DFT results

r2SCAN gives As1 Ge1 N1 Sr2 (P21/m, monoclinic) (for T = 600 K) a phonon frequency below which 50% of the heat is carried of 47 1/cm and a phonon frequency below which 90% of the heat is carried of 138 1/cm. r2SCAN predicts that B2 Ir5 Sc2 Si1 (P4/mbm, tetragonal) has a scandium electric field gradient (Vzz) of 2.13 ×10²¹ V/m², an EFG asymmetry (Sc) of 0.36, a Sc quadrupolar coupling magnitude of 11.3 MHz, a frequency of the uppermost Sc NQR line of 2.40 MHz, a silicon electric field gradient (Vzz) of 1.80 ×10²¹ V/m² and an EFG asymmetry (Si) of 0.00. r2SCAN gives RbPO3 (P21/c) an energy above the ground-state hull of 0.0 meV/atom, a cohesive energy Ec of 4.98 eV per atom and a crystallographic density Dx of 3.29 g/cm^3. r2SCAN+rVV10 predicts that Ba1 N1 (C2/m, monoclinic) (for T = 300 K) has a phonon frequency below which 50% of the heat is carried of 40 1/cm and a phonon frequency below which 90% of the heat is carried of 105 1/cm.